Calculations on Sc$_3$InB [Pm$\bar{3}$m, #221] (in the unit cell of Sc$_3$InN) with r2SCAN meta-GGA yield a N(E) within ~0.2 eV of E$_F$ of 0.787 states/eV per atom, a ħω_p (directional average) of 2.961 eV and a ρ × λ (directional average) of 16.37 10⁻¹⁶ Ω m².

With vdW-DF2, we obtain for ScPd2Al [Fm-3m] (on the lattice of ScPd2Sn) a N(E) within ~0.2 eV of E$_F$ of 0.622 states/eV per atom and an average band velocity magnitude at E$_F$ of 5.657 10⁵ m/s.

Calculations on LiGa$_2$Sn [Fm$\bar{3}$m, #225] with rev-vdW-DF2 (remark: doubtful) yield a N(E) within ~0.2 eV of E$_F$ of 0.493 states/eV per atom and an average band velocity magnitude at E$_F$ of 8.222 10⁵ m/s.

With r2SCAN meta-GGA, we obtain for fluorite-type AuGa$_2$ (+3% (001) biaxial strain, out-of-plane dimension fixed) a N(E) within ~0.2 eV of E$_F$ of 0.317 states/eV per atom, an average band velocity magnitude at E$_F$ of 11.41 10⁵ m/s and a mean in-plane normal stress in the tension-positive convention of 4.784 GPa.

Calculations on rock-salt NbC [Fm$\bar{3}$m, #225] (+1.6% (001) biaxial strain, out-of-plane dimension fixed) with GGA-PBEsol yield a N(E) within ~0.2 eV of E$_F$ of 0.376 states/eV per atom, an average band velocity magnitude at E$_F$ of 7.946 10⁵ m/s, a ħω_p (directional average) of 7.389 eV, an unscreened plasma energy in the basal plane of 7.380 eV, a bare c-axis plasma frequency ω$_p$,c of 7.409 eV and a ρ × λ (directional average) of 7.263 10⁻¹⁶ Ω m².

Calculations on HfZr$_2$C$_3$ [I4/mmm, #139] (in the unit cell of HfTa$_2$C$_3$) with GGA-PBEsol yield a N(E) within ~0.2 eV of E$_F$ of 0.130 states/eV per atom, a bare c-axis plasma frequency ω$_p$,c of 3.404 eV, a ρ × λ (directional average) of 27.48 10⁻¹⁶ Ω m², a basal-plane ρλ of 27.45 10⁻¹⁶ Ω m² and a c-axis resistivity–mean free path product of 27.54 10⁻¹⁶ Ω m².

Calculations on ZrVSi$_2$ [P4/mmm, #123] with GGA-PBE yield a N(E) within ~0.2 eV of E$_F$ of 0.784 states/eV per atom and an average band velocity magnitude at E$_F$ of 2.874 10⁵ m/s.

With GGA-PBEsol, we obtain for TiCuAl2 [P3m1] a N(E) within ~0.2 eV of E$_F$ of 0.736 states/eV per atom, a ħω_p (directional average) of 3.831 eV, an unscreened plasma energy in the basal plane of 4.149 eV, a bare c-axis plasma frequency ω$_p$,c of 3.099 eV, a ρ × λ (directional average) of 12.15 10⁻¹⁶ Ω m² and a basal-plane ρλ of 10.61 10⁻¹⁶ Ω m².

With PW91, we obtain for ZrPt$_3$ [P6$_3$/mmc, #194] (remark: doubtful) a N(E) within ~0.2 eV of E$_F$ of 0.233 states/eV per atom.

With GGA-PBEsol, we obtain for ordered Hf$_{0.5}$Zr$_{0.5}$B [P4/mmm, #123] a N(E) within ~0.2 eV of E$_F$ of 0.552 states/eV per atom, an average band velocity magnitude at E$_F$ of 6.616 10⁵ m/s, a ħω_p (directional average) of 6.926 eV, an unscreened plasma energy in the basal plane of 6.926 eV, a bare c-axis plasma frequency ω$_p$,c of 6.926 eV and a ρ × λ (directional average) of 7.120 10⁻¹⁶ Ω m².

Calculations on a sheet of ZrTe2 (two layers, turned 180°, Te over Te) with LDA (VWN) yield a N(E) within ~0.2 eV of E$_F$ of 0.315 states/eV per atom.

With PBE+D3(BJ), we obtain for a two-dimensional (2D) nanosheet of InPN$_2$ a N(E) within ~0.2 eV of E$_F$ of 0.221 states/eV per atom.